First-principles data

Compound & Space group & lab value & Theory & Result \\
\hline
GeOsRe$_{3}$Tc$_{5}$ & Pm & - & a learned potential, quasi-harmonic to first order, at constant pressure, without any electrons' part, on a structure that the potential relaxed and DFT didn't & C$_{p}$ at 300 K (MLIP) 237 J/(mol K) \\
As$_{2}$EuMg$_{2}$ & P$\bar{3}$m1 & - & r²SCAN & energy above hull (E$_{hull}$) 0.0 meV/atom; cohesion energy 3.42 eV per atom; N(E$_{F}$) 0.09 per eV per atom; γ$_{bare}$ 1.05 mJ/(mol K²); calculated density 4.80 g cm⁻³ \\
Er$_{4}$Ga$_{12}$Ni & Im$\bar{3}$m & - & r²SCAN & energy above hull (E$_{hull}$) 3 meV/atom; N(E$_{F}$) 0.16 per eV per atom; γ$_{bare}$ 6.6 mJ/(mol K²); calculated density 8.60 g cm⁻³ \\
ordered Hf$_{0.875}$Zr$_{0.125}$O$_{2}$ & P$\bar{1}$ & - & r²SCAN & entropy of lattice vibrations at 50 K 3.0 J/(mol K); entropy of lattice vibrations at 100 K 12.9 J/(mol K); entropy of lattice vibrations at 200 K 35.4 J/(mol K); entropy of lattice vibrations at 298 K 55.5 J/(mol K); entropy of lattice vibrations at 600 K 100.2 J/(mol K); entropy of lattice vibrations at 1000 K 136.5 J/(mol K) \\
Cu$_{3}$Sr & Pmmn & - & r²SCAN & energy above hull (E$_{hull}$) 17 meV/atom; cohesion energy 3.41 eV per atom; N(E$_{F}$) 0.36 per eV per atom; γ$_{bare}$ 3.36 mJ/(mol K²); calculated density 5.89 g cm⁻³ \\
Au$_{6}$GaMg & P4/mmm & - & r²SCAN & energy above hull (E$_{hull}$) 64 meV/atom; cohesion energy 3.34 eV per atom; N(E$_{F}$) 0.36 per eV per atom; γ$_{bare}$ 6.72 mJ/(mol K²); calculated density 15.35 g cm⁻³; formation energy per atom including spin-orbit coupling -0.208 eV per atom \\
NiPaS$_{5}$U$_{2}$ & Cmc2$_{1}$ & - & r²SCAN & energy above hull (E$_{hull}$) 40 meV/atom; cohesion energy 5.76 eV per atom; N(E$_{F}$) 0.28 per eV per atom; γ$_{bare}$ 5.85 mJ/(mol K²); calculated density 8.30 g cm⁻³; formation energy per atom including spin-orbit coupling -1.660 eV per atom \\
CaHfIr & P4/nmm & - & r²SCAN & energy above hull (E$_{hull}$) 27 meV/atom; cohesion energy 5.86 eV per atom; N(E$_{F}$) 1.02 per eV per atom; γ$_{bare}$ 7.23 mJ/(mol K²); calculated density 9.31 g cm⁻³; formation energy per atom including spin-orbit coupling -0.672 eV per atom \\
GeS$_{2}$ & Fd$\bar{3}$m & GeS2 (phase not stated): heat capacity 15.702 cal/(mol K) (298 K) & r2SCAN, harmonic, at constant volume & lattice specific heat at 298 K in the harmonic approximation (r2SCAN) 67.2 J/(mol K) \\
Ge$_{2}$Mn$_{6}$P & P$\bar{6}$2m & - & r²SCAN & energy above hull (E$_{hull}$) 0.0 meV/atom; cohesion energy 3.72 eV per atom; N(E$_{F}$) 0.21 per eV per atom; γ$_{bare}$ 4.41 mJ/(mol K²); calculated density 7.00 g cm⁻³ \\
Ga$_{4}$MgMnSe$_{8}$ & P$\bar{4}$ & - & r2SCAN+rVV10 & heat capacity at 50 K and constant volume 115 J/(mol K); heat capacity at 100 K and constant volume 221 J/(mol K); heat capacity at 200 K and constant volume 304 J/(mol K); heat capacity at 298 K and constant volume 328 J/(mol K); heat capacity at 600 K and constant volume 343 J/(mol K); heat capacity at 1000 K and constant volume 347 J/(mol K) \\
B13C2 & R-3m & - & r²SCAN & heat capacity at 50 K and constant volume 2 J/(mol K); heat capacity at 100 K and constant volume 16 J/(mol K); heat capacity at 200 K and constant volume 90 J/(mol K); heat capacity at 298 K and constant volume 170 J/(mol K); heat capacity at 600 K and constant volume 296 J/(mol K); heat capacity at 1000 K and constant volume 342 J/(mol K) \\